formula	symmetry	system	functional	remark	result
Tl2AuTaSe4	C2	-	vdW-DF-cx	-	net spin moment 0.00 Bohr magnetons per atom
Li4CuAl3O8	#166	-	DFT-r2SCAN	-	formation energy -2.54 eV per atom
NaInTe2	#166	-	r²SCAN with spin-orbit coupling	-	VBM spin splitting (r2SCAN) 0.000 meV; valence-band-edge Rashba constant calculated with r²SCAN 0.00 eV Å; spin splitting at the bottom of the conduction band with the r2SCAN meta-GGA 0.000 meV; CBM Rashba splitting parameter calculated with r²SCAN 0.00 eV Å; ΔE_valley (VBM, r2SCAN) 0.000 meV
H3B7O9	R3	-	DFT-PBE	-	ρ 0.72 g cm⁻³; formation energy with respect to competing phases 20 meV per atom; cohesive energy 6.00 eV per atom
LiCrV6O8	#12	-	r²SCAN+U	-	maximum local moment m_max 2.38 Bohr magnetons; Js 0.00 T; min(E_non-FM) − EFM -346 meV per magnetic atom
3R-MoS2	-	2D sheet, 4 ML	PBE+D3(BJ)	-	cleaving energy 0.55 J m⁻²
NbV2N	#20	-	DFT-PBEsol	-	ρ 7.09 g cm⁻³; density of states at the Fermi level 0.60 per eV per atom
D03 Ni3Sb	-	compare: mixture	PBEsol against the same mixture	-	ΔE vs. competing-phase mixture (PBEsol) 23 meV per atom
NaReO3	#227	spin-unpolarized	DFT-r2SCAN	-	ρ 6.40 g cm⁻³; cohesive energy 5.09 eV per atom; density of states at the Fermi level 0.88 per eV per atom
PdV2Br4Cl2	C2/m	-	r²SCAN+U+rVV10	-	net spin moment 0.00 Bohr magnetons per atom
BaCdSn	P-62m	-	DFT-r2SCAN	-	cell volume per atom 32.5 Å3/atom
TiRhAl2	#156	-	PET-MAD-S 1.6 (machine-learned potential)	without LO-TO splitting	highest optical phonon frequency at Γ 348 cm-1
Sr2BN2Cl	#62	-	G0W0 from r²SCAN, before the exciton	-	calculated G₀W₀ quasiparticle gap (excitonic effects neglected) 4.72 eV
Fe2PtPd	#47	-	EAM (force field)	-	lowest optical-branch frequency at the BZ center (negative for an imaginary mode) 81.75 cm-1
K4BaP2	#160	-	PBEsol, Reuss's bound at 300 K	-	BR (300 K, PBEsol) 18 GPa
LiMgCd	#63	-	DFT-r2SCAN	-	formation energy -0.20 eV per atom